r2SCAN+rVV10 gives monoclinic Sn2Pt2S4TeSe3 [No. 8] (remark: doubtful: it includes the strain energy of another functional's geometry) a mixing enthalpy with respect to P2/m SnPtS2Te2 and P2/m SnPtS2Se2 of 2.766 meV/atom.
r2SCAN+rVV10 predicts that monoclinic Y2Bi2O (yttrium bismuth oxide) [No. 12] has a bulk modulus K of 57 GPa.
DFT (r2SCAN) gives Cu2MnGeSe4 [Pmn21] an average Bader volume per Cu atom of 15.3 Å3, an average Bader volume per Mn atom of 15.4 Å3, an average Bader volume per Ge atom of 16.3 Å3 and an average Bader volume per Se atom of 29.1 Å3.
G₀W₀@HSE06 predicts that tetragonal Ca4Sb2Te [No. 122] has a lowest direct QP gap from one-shot GW starting from HSE06 of 2.62 eV and an E_g^dir − E_g (HSE06+G0W0) of 0.29 eV.
hybrid DFT (HSE06) predicts that Zn at an interstitial site in 2H-molybdenum disulfide [No. 194] (remark: further charges may be stable) has a trap level E_t − E_v (+2/+1) of 0.61 eV, a trap depth E_c − E_t (+2/+1) of 0.85 eV, a trap level E_t − E_v (+1/0) of 0.94 eV and a trap depth E_c − E_t (+1/0) of 0.52 eV.
DFT (r2SCAN) predicts that a neutral missing Ge atom in wurtzite-stannite Cu2MnGeS4 (32-site supercell) has an average outward displacement of the defect's nearest neighbors of 0.047 Å and a maximum displacement of a host atom from its unrelaxed position of 0.121 Å.
DFT (r2SCAN) gives tetragonal Ta5W4Rh intermetallic [No. 123] a (ρλ)_max (worst transport axis) of 17.6 ×10⁻¹⁶ Ω m².
DFT (r2SCAN) gives tetragonal SrSeO4 (strontium selenate) [No. 141] a convex hull distance ΔE_hull of 27 meV/atom, a cohesive energy of the solid of 4.44 eV per atom and a D_calc of 4.12 g/cm³. Experiment gives SrSeO4 (P21/c) a density of 4.25 g/cm³.